r2SCAN gives Fe3Cd2 (space group R-3m) a ΔH$_{f}$ of 0.2 eV per atom.
r2SCAN gives Nb$_{2}$CrB$_{2}$ (space group P4/mbm) (remark: the magnetic order is undecided) a maximum on-site magnetic moment of 0.34 Bohr magnetons, a magnetization of 0.03 T, a magnitude of the spin polarisation P at the Fermi energy of 35 % and an E(lowest non-FM order) − E(FM) of 2 meV per magnetic atom.
HISS gives a (010)-oriented Zn$_{5}$SSe$_{2}$Te$_{2}$ surface (space group Cm) (6.1 Å film) a calculated minimum direct energy gap of 3.207 eV.
r2SCAN predicts that Ba$_{5}$Ho$_{8}$Zn$_{4}$O$_{21}$ (space group I4/m) has a phonon contribution to the Helmholtz free energy (T = 50 K) of 50 meV/atom, a phonon contribution to the Helmholtz free energy (T = 100 K) of 48 meV/atom, a phonon contribution to the Helmholtz free energy (T = 200 K) of 35 meV/atom, a phonon contribution to the Helmholtz free energy (T = 298 K) of 14 meV/atom, a phonon contribution to the Helmholtz free energy (T = 600 K) of -92 meV/atom and a phonon contribution to the Helmholtz free energy (T = 1000 K) of -289 meV/atom.
r2SCAN predicts that YSc$_{5}$Se$_{6}$ (space group C2/m) has an unscreened free-carrier plasma energy ħω_p of 5.15 eV, a lowest bare plasma energy over all polarisations of 4.73 eV, a lowest plasmon energy of 2.49 eV, a width of the transparency window above the plasmon of 0.00 eV, a LSPR quality factor −ε′/ε″ (λ = 633 nm) of 1.5 and a total solar absorptance of an opaque surface of 36 %.
r2SCAN gives CsAu(NH3) (space group C2/c) a cell volume per atom of 18 A^3/atom.
r2SCAN predicts that CuMg$_{4}$O$_{5}$ (space group C2/m) (at 300 K) has a frequency ω at which the normalized cumulative κ$_{L}$ reaches 50% of 89 cm-1 and a frequency ω at which the normalized cumulative κ$_{L}$ reaches 90% of 331 cm-1.
r2SCAN gives L10 FePd (space group P4/mmm) an unscreened free-carrier plasma energy ħω_p of 6.89 eV, a lowest bare plasma energy over all polarisations of 6.79 eV, a LSPR quality factor −ε′/ε″ (λ = 633 nm) of 0.38, a total solar absorptance of an opaque surface of 35 %, a visible transmittance T$_{vis}$ at a film thickness of 10 nm of 23 % and a width of the energy range where the principal components of Re ε differ in sign of 0.00 eV.
r2SCAN shifted to the HSE06 gap predicts that KMgH2F (space group P4/mmm) has a direct absorption onset at α = 1 μm⁻¹ of 5.68 eV, a calculated optical absorption onset relative to E$_{g}$ of 1.42 eV, a direct absorption onset at α = 10 μm⁻¹ of 6.13 eV, a 589 nm absorption coefficient due to k-conserving transitions of 0.00 per μm and an ideal solar cell efficiency for a 0.5 μm thick absorber with direct absorption only of 0.0 %.
PBEsol with spin–orbit coupling predicts that LaPtGe2 (space group Cmcm) has a superconducting energy gap of 0.13 meV, a London magnetic penetration depth of 61 nm, a coherence length ξ of 630 nm, a γ (with electron-phonon mass enhancement) of 5.1 mJ/(K² mol of formula units), a total DOS at the Fermi level (both spins) of 0.36 per eV per atom and a Drude plasma energy of 4.0 eV.
r2SCAN predicts that Zr4MoIn3 (space group P4/mmm) has a rigidity modulus of 34.6 GPa, an E-modulus of 93.5 GPa, a Poisson's ratio of 0.35, a calculated density of 7.80 g/cm^3, a bulk modulus −V(∂P/∂V) of 104 GPa and a Ranganathan–Ostoja-Starzewski anisotropy index of 1.4.
r2SCAN gives Sc$_{2}$Pd$_{3}$Cu$_{4}$ (space group C2/m) a D(E$_{F}$) of 0.48 per eV per atom.
r2SCAN+U gives triplite LiCu(SO$_{4}$)F an occupation n_3d per Cu atom of 9.1, a normalized first moment of the occupied Cu 3d projected density of states about the VBM of -2.93 eV, an occupation n_3p per S atom of 1.2, a normalized first moment of the occupied S 3p projected density of states about the VBM of -6.27 eV, an occupation n_2p per O atom of 4.9 and a normalized first moment of the occupied O 2p projected density of states about the VBM of -3.04 eV.
PBEsol gives LuZrN$_{2}$ (space group Pmma) a cell volume per atom of 12 A^3/atom.
r2SCAN+rVV10 predicts that RbTlGeOSe$_{2}$ (space group C2/m) has a ΔH$_{f}$ of -1.1 eV per atom.
r2SCAN+U predicts that a (100)-oriented cubic NiO surface has a surface ionization potential (IP) of 5.2 eV. In experiments on NiO (Fm-3m), the surface ionisation energy is 5.4 eV.
r2SCAN predicts that DyFe2Si2 (space group I4/mmm) has a ρλ figure of merit along the worst transport axis of 26.1 ×10⁻¹⁶ Ω m² and a transport spin polarization of 87 %.
r2SCAN+rVV10 gives CsHoSiS$_{4}$ (space group P2$_{1}$2$_{1}$2$_{1}$) an E(VB) − E(VB−1) of 0.00 eV.
PBEsol predicts that a (010)-oriented CaLaO$_{4}$ surface (space group Cm) (4.0 Å film) has a WF of 4.6 eV.
r2SCAN+rVV10 gives Ba6AuAs2N (space group P21/c) a distance between the nearest barium and nitrogen atoms of 2.66 Å, a distance between the nearest barium and gold atoms of 3.23 Å and a distance between the nearest barium and arsenic atoms of 3.26 Å.
PBEsol predicts that TaZr$_{2}$TiN$_{4}$ (space group Pmm2) has a softest optical mode frequency at q = 0 (negative if unstable) of 121.5 cm-1.
r2SCAN+rVV10 gives Pb$_{2}$CdSnCl$_{8}$ (space group P2/m) an electric field gradient V$_{zz}$ at Pb of -4.14 ×10²¹ V/m², an asymmetry parameter η of the Pb EFG tensor of 0.96, an electric field gradient V$_{zz}$ at Cd of 1.87 ×10²¹ V/m², an asymmetry parameter η of the Cd EFG tensor of 0.60, an electric field gradient V$_{zz}$ at Sn of 3.87 ×10²¹ V/m² and an asymmetry parameter η of the Sn EFG tensor of 0.28.
r2SCAN+rVV10 gives CsGaSb₂ (space group C2/c, No. 15) an energy above the convex hull of 26 meV/atom, a cohesive energy of the solid of 2.76 eV per atom, a calculated density of 5.29 g/cm^3 and a formation enthalpy with spin-orbit coupling of -0.410 eV per atom.
LDA gives BaSrAgBi (space group F-43m) (-1% biaxial strain in the (111) plane) a cell volume per atom of 32 A^3/atom.
r2SCAN+U predicts that BiMn$_{2}$O$_{2}$(PO$_{4}$) (space group Pnma) has an occupation n_6s per Bi atom of 1.7, a normalized first moment of the occupied Bi 6s projected density of states about the VBM of -9.31 eV, an occupation n_6p per Bi atom of 1.4, a normalized first moment of the occupied Bi 6p projected density of states about the VBM of -4.39 eV, an occupation n_3d per Mn atom of 5.2 and a normalized first moment of the occupied Mn 3d projected density of states about the VBM of -2.67 eV.
HSE06 gives Hg$_{2}$SBrCl (space group C2/m) a calculated band gap of 2.6 eV.
r2SCAN predicts that CsK$_{2}$Ga$_{9}$ (space group I$\bar{4}$m2) has an abs(C$_{Q}$) for K of 2.38 MHz and a frequency of the uppermost K NQR line of 1.21 MHz.
r2SCAN gives a (101)-oriented YNi$_{2}$Si surface (space group Pnma) (terminated by Y over Y and Si) a vertical relaxation of surface yttrium (negative towards the centre of the slab) of -0.07 Å.
rVV10 gives NpO$_{2}$F$_{2}$ (space group R$\bar{3}$m) (+3% uniaxial strain along [11-20], other dimensions held) a largest atomic spin magnetic moment of 0.785 Bohr magnetons, a strain energy of 6.753 meV/atom and a uniaxial normal stress (compression negative) of 4.474 GPa.
r2SCAN+rVV10+SOC predicts that CdPtIn (space group F$\bar{4}$3m) has a calculated band gap of 0.0 eV.
r2SCAN+rVV10 with HSE06 band edges predicts that CoGa$_{3}$ (111) deposited on TiS$_{2}$ (0001) (remark: this method failed a lab check: a barrier's change between two metals on one substrate) has an n-type barrier height of 0.240 eV and a p-type barrier height of 0.374 eV.
r2SCAN predicts that a configurationally random alloy of Al$_{1.875}$Dy$_{0.125}$O$_{3}$ (space group R$\bar{3}$c) has a ΔH$_{f}$ of -3.3 eV per atom.